DFT results

Mn₂FeHf₃Sb₆ (space group P-31m) by DFT (PBEsol) → conventional cell volume 250.6 Å³, number of atoms in the cell 12
CuAuCdO (space group P4mm) by r2SCAN meta-GGA → conventional cell volume (4 atoms) 64.08 Å³